Calculated properties

Crystal; Symmetry; Theory; Result
bcc gold; -; PBE; "conventional cell volume (2 atoms) 36.44 Å³; volume per atom 18.22 Å³"
tetragonal SiS2; I-42d; rSCAN; "unit cell volume (12 atoms) 266.3 Å³; volume per atom 22.19 Å³"
Rb3Li3Zn3TeS5; Imm2; r2SCAN+rVV10; "cell volume 674.7 Å³; number of formula units Z 2"
Fe3PtB2; Fmm2; PBEsol; unit cell volume (24 atoms) 231.8 Å³
Ce2TiO6; P-3m1; MACE-MPA-0+D3(BJ) (machine-learned potential); "cell volume (9 atoms) 107.9 Å³; volume per atom 11.99 Å³"
InSc; P4/mmm; optPBE-vdW; cell volume V (2 atoms) 45.39 Å³
CoPd; R-3m; MACE-MPA-0 (machine-learned potential); "volume of the conventional unit cell (hexagonal axes) 80.74 Å³; number of atoms in the cell 6"
pyrochlore yttrium hafnate; -; r2SCAN; "unit cell volume (88 atoms) 1143 Å³; volume per atom 12.99 Å³"